r²SCAN+rVV10 gives ZrTeS4 [No. 12] a 1L electron affinity of 4.78 eV, an out-of-plane distance between a layer's outermost nuclei of 2.95 angstrom, a layer strain upon isolation from the bulk of 0.0 %, a d_interlayer (bulk) of 5.85 angstrom and a closest atomic contact between neighboring layers of 3.58 angstrom. r²SCAN+rVV10 gives VSiTe3 [P-1] a 1L electron affinity of 5.20 eV, a single-layer total magnetization of 2 μB per formula unit, an out-of-plane distance between a layer's outermost nuclei of 3.58 angstrom, a d_interlayer (bulk) of 6.76 angstrom and a closest atomic contact between neighboring layers of 3.94 angstrom. r²SCAN+rVV10 gives AsTe [No. 5] a 1L electron affinity of 3.85 eV, an out-of-plane distance between a layer's outermost nuclei of 2.80 angstrom, a d_interlayer (bulk) of 5.79 angstrom and a closest atomic contact between neighboring layers of 3.95 angstrom. r²SCAN+rVV10 gives In2Te3 [No. 12] a 1L electron affinity of 4.03 eV, an out-of-plane distance between a layer's outermost nuclei of 5.28 angstrom, a d_interlayer (bulk) of 7.48 angstrom and a closest atomic contact between neighboring layers of 4.03 angstrom. r²SCAN+rVV10 predicts that SnIr2S5 [P2/m] has a 1L electron affinity of 5.15 eV, an out-of-plane distance between a layer's outermost nuclei of 11.31 angstrom, a d_interlayer (bulk) of 11.87 angstrom and a closest atomic contact between neighboring layers of 3.57 angstrom.